Hf4N (Pm-3m) | r²SCAN | volume of the conventional unit cell (Z = 1) 90.80 Å³
MgZn4S5 (I-4) | r²SCAN | volume of the conventional unit cell (20 atoms) 403.4 Å³ | volume per atom 20.17 Å³
In2TiO5 (indium titanate) (C2/m) | r²SCAN | volume of the conventional unit cell (Z = 4) 382.7 Å³
K2PtH6 (potassium hexahydridoplatinate(IV)) (Fm-3m) | PET-OMat-S (machine-learned potential) | volume of the conventional unit cell 552.9 Å³ | number of atoms in the cell 36 | volume per atom 15.36 Å³
CsKCdO2 (P2_1/c) | r²SCAN | volume of the conventional unit cell 425.0 Å³ | number of atoms in the cell 20
TaMnBe (Cmcm) | r²SCAN | volume of the conventional unit cell 305.3 Å³ | number of formula units Z 8
Zr3SiSe (Cmcm) | HSE06 | volume of the conventional unit cell 410.1 Å³ | number of formula units Z 4
PuB6 (plutonium hexaboride) (Pm-3m) | r²SCAN | volume of the conventional unit cell 69.58 Å³ | number of atoms in the cell 7
ST12 elemental silicon | SCC-DFTB (tight binding) | volume of the conventional unit cell 215.8 Å³ | number of atoms in the cell 12
TaGa2Al (I4/mmm) | r²SCAN | volume of the conventional unit cell 123.7 Å³ | number of formula units Z 2
Cu4P3Se4 (P-1) | r²SCAN | volume of the conventional unit cell (22 atoms) 442.0 Å³
BaMgH4 (Cmcm) | r²SCAN | volume of the conventional unit cell (Z = 4) 324.0 Å³